Calculated properties

Formula, Symmetry, System, Functional, Remark, Result, observed
Na₂CeCl₆, R-3, -, r²SCAN+rVV10, -, energy above the convex hull 13 meV per atom; cohesive energy (E_coh) 3.83 eV per atom; density 2.70 g/cc, -
Ca2Sn2Bi, P4/mbm, -, r²SCAN+rVV10, -, ε2^inter(3 eV) 13; ε2^inter(5 eV) 5.7, -
Al5N2P3, R3m, -2.4% uniaxial strain along [11-20], HSE06, -, theoretical direct band gap 0.356 eV; elastic strain energy 4.597 meV per atom; uniaxial stress (tension positive) -3.982 GPa, -
La₅Co₂In, Immm, -, r2SCAN, -, magnitude of the In quadrupole coupling constant 201 MHz; max. NQR freq. (In) 32.3 MHz, -
BaSc₂ZrO₆, Pmn2₁, "substitutional Pb on the Ba site (Pb_Ba), site fraction 1/4", SCAN+rVV10, doubtful: it includes the strain energy of another functional's geometry, ΔE_sub 4.21 eV, -
amorphous Al₂₂Ba₁₀.₂Si₆.₅B₂O₅₉.₃, -, -, r²SCAN+rVV10, a learned potential made the glass, glass-limit thermal conductivity at 300 K from Cahill's formula 0.90 W/(m·K); Cahill–Pohl κ_min(T → ∞) 1.0 W/(m·K); longitudinal acoustic velocity 5.22 km/s; transverse sound velocity vt 2.79 km/s, -
SrCuCrS3, P21/m, at 600 K, r2SCAN, -, percentage ratio of third-order to harmonic forces under classical thermal sampling 27; 4ph percentage of the scattering rate of heat-carrying modes 15; 100 × κC/(κP + κC) 17, -
Y₂MoO₅, C2/m, -, r2SCAN, -, magnetic moment per atom 0.00 Bohr magnetons per atom, -
scheelite-type BaWO₄, -, -, PBE+U, -, second-order elastic constant C33 76.7 GPa; second-order elastic constant C44 24.9 GPa; second-order elastic constant C66 30.2 GPa, -
Rh₃PtGa₂, P2/m, "neutral Ga-on-Pt antisite defect (Ga_Pt), 24-atom host supercell", r2SCAN, -, DOS within ~0.4 eV of EF 0.607 states/eV per atom, -
Ba5Pd4S, Immm, -, r2SCAN, -, E_f -0.92 eV per atom, -
C12H24AgI3S6, C2/m, -, r²SCAN+rVV10, -, hole effective mass along b 7.3 m0; hole mass mh at 10 degrees from [10−1] 15 m0; hole effective mass at 25° from the normal to the ab plane 21 m0, -
MnCo2Sn3, Cmmm, -, r2SCAN, -, logarithmic volume derivative of the magnetic moment 2.01; incompressibility K 97.8 GPa, -
Pd₁₄AgSn, P4/mmm, -, r2SCAN, -, CIELAB lightness L* 85; CIELAB a* 1; b* value 4; metric chroma C*ab 4, -
antifluorite Li₂Se, -, -, r2SCAN, -, E_f -1.43 eV per atom, formation enthalpy -401.8 kJ/mol
RbLiZnH₄, P2₁/m, -, r²SCAN+SOC, -, hole-band spin splitting 0.00 meV; α (VB spin splitting) 0.00 eV Å; conduction-band spin splitting 0.00 meV; spin-splitting strength α in the conduction band 0.00 eV Å, -